compound, space group, method, result
Na3Fe4As4, P4mm, r2SCAN meta-GGA, unit cell volume (Z = 1) 221.3 Å³
Sc3CoAl3Sn2, P-62m, DFT (PBEsol), unit cell volume (9 atoms) 167.0 Å³; volume per atom 18.55 Å³